Simulation summary

HSE06 + spin-orbit coupling predicts that holes in hexagonal Na3Bi in P63/mmc has a thermopower at 300 K for a doping level of 1e+20 cm⁻³ of 81 uV/K and a thermopower at 300 K for a doping level of 1e+21 cm⁻³ of 36 uV/K.
HSE06 + spin-orbit coupling predicts that free carriers (electrons) in Br5KPb2 in I4/mcm, no. 140 has a thermopower at 300 K for a doping level of 1e+18 cm⁻³ of -516 uV/K, a thermopower at 300 K for a doping level of 1e+19 cm⁻³ of -319 uV/K, a thermopower at 300 K for a doping level of 1e+20 cm⁻³ of -135 uV/K and a thermopower at 300 K for a doping level of 1e+21 cm⁻³ of -45 uV/K.
HSE06 + spin-orbit coupling predicts that holes in I2MgO6 in P21, no. 4 (remark: The holes are so heavy that they may hop rather than move in bands, which the calculation assumes) has a thermopower at 300 K for a doping level of 1e+18 cm⁻³ of 733 uV/K, a thermopower at 300 K for a doping level of 1e+19 cm⁻³ of 535 uV/K, a thermopower at 300 K for a doping level of 1e+20 cm⁻³ of 338 uV/K and a thermopower at 300 K for a doping level of 1e+21 cm⁻³ of 153 uV/K.
r2SCAN + spin-orbit coupling predicts that free carriers (electrons) in O6PdPt2Zn in Cmmm, no. 65 (remark: The undoped crystal's own electrons and holes change the coefficient by 10 μV/K or more up to 10¹⁹ per cm³ at 900 K, and the second set's often at heavier doping and lower temperature too. Those values, of which some even have their sign reversed, hang on the gap, and on giving electrons and holes the same relaxation time. r2SCAN usually makes a gap too narrow. HSE06 gives these bands a gap of 2.18 eV) has a thermopower at 300 K for a doping level of 1e+18 cm⁻³ of -687 uV/K, a thermopower at 300 K for a doping level of 1e+19 cm⁻³ of -489 uV/K, a thermopower at 300 K for a doping level of 1e+20 cm⁻³ of -294 uV/K and a thermopower at 300 K for a doping level of 1e+21 cm⁻³ of -127 uV/K.